Simulation summary

[r²SCAN+rVV10] orthorhombic Cs₃Ge₂Br₃Cl₄ [Imm2, #44]: valence-band separation E_v1 − E_v2 = 0.46 eV
[HSE06] In3GaAl2As6 [Cm], -1.2% biaxial strain in the (001) plane: distance from gallium to the furthest atom in its first coordination sphere = 2.481 angstrom, strain component in the direction normal to (001) = 0.963 %
[HSE06] rhombohedral PbZn₆S₆Se [R3m, #160]: theoretical lowest direct bandgap = 1.693 eV, hole eff. mass (directional harmonic avg.) = 0.416 m_0
[HSE06] cubic AlP(110)/cubic CuBr(110) interface (remark: not checked against measurements): valence-band offset (AlP minus CuBr) = -0.26 eV, conduction-band offset (AlP minus CuBr) = -0.18 eV
[PBEsol] cubic cesium sodium gallium fluoride Cs₂NaGaF₆ [Fm3̄m, #225]: softest optical mode frequency at q = 0 (negative if unstable) = 78.31 cm-1, average electronic part of the relative permittivity = 2.393, directionally averaged long-wavelength refractive index = 1.547, birefringence (n_e − n_o) = 0.000
[r²SCAN+rVV10 shifted to the HSE06 gap] tetragonal Ba₈H₂As₄O [I4/mmm, #139]: n_⊥c (λ = 589 nm) = 3.18, refractive index along the c axis at 589 nm = 3.38
[r²SCAN+rVV10 with HSE06 band edges] orthorhombic Sr₃Sn₂O₇(100)/orthorhombic Sr₃P₄(110) interface: valence-band offset (Sr₃Sn₂O₇ minus Sr₃P₄) = -2.32 eV, conduction-band offset (Sr₃Sn₂O₇ minus Sr₃P₄) = 0.31 eV
[r2SCAN] monoclinic gold iridium sulfide AuIrS₄ [P2/m, #10]: bulk modulus B_0 = 69 GPa
[r²SCAN+SOC] Hf4Rh3Zn [I4/mmm], (100) surface, 11.6 Å film (remark: doubtful: the cells may differ in a second way, such as a distortion that only some of them made, so their differences needn't come from the stated change): work function = 4.16 eV
[r²SCAN+D3(BJ)-ATM] orthorhombic Na₂KSbS₂Se₂ [Fmm2, #42]: average electron effective mass = 0.90 m_0
[r²SCAN+rVV10] trigonal tin telluride Sn₂Te₃ [P3̄1m, #162]: shear modulus = 9 GPa, modulus of elasticity in tension = 24 GPa
[r2SCAN] cubic rubidium lithium vanadium fluoride Rb₂LiVF₆ [Fm3̄m, #225], Ti at the vanadium position, 1 in 4: spin polarisation of the electronic states near the Fermi level = 37.17 %, total spin magnetic moment of the cell = 6.711 μB, maximum atom-resolved spin moment = 2.073 μB